rhombohedral Pr₃Mn₂Sb₃O₁₄ (space group R-3m) by r²SCAN+U => unit cell volume (hexagonal axes) 871.9 Å³, number of atoms in the cell 66
NiRuIr (space group Ama2) by DFT-r2SCAN => unit cell volume 153.4 Å³, number of formula units Z 4, volume per atom 12.78 Å³
cubic MnZnGa₄O₈ (space group F-43m) by DFT-r2SCAN => unit cell volume (Z = 4) 593.6 Å³
NbPtAl2 (space group P4/mmm) by optB88-vdW => unit cell volume (4 atoms) 63.88 Å³
trigonal YGdO₃ (space group P3m1) by MACE-MPA-0 (machine-learned potential) => unit cell volume (5 atoms) 70.69 Å³, volume per atom 14.14 Å³
hexagonal W₂MoCrC₄ (space group P-62m) by DFT-r2SCAN => unit cell volume 238.8 Å³, number of formula units Z 3
Sr3NBi (space group P63/mmc) by MACE-MPA-0+D3(BJ) (machine-learned potential) => unit cell volume 287.3 Å³, number of atoms in the cell 10, volume per atom 28.73 Å³
tetragonal Ti₂PdGe₂ (space group P4/mbm) by DFT-r2SCAN => unit cell volume (Z = 2) 157.1 Å³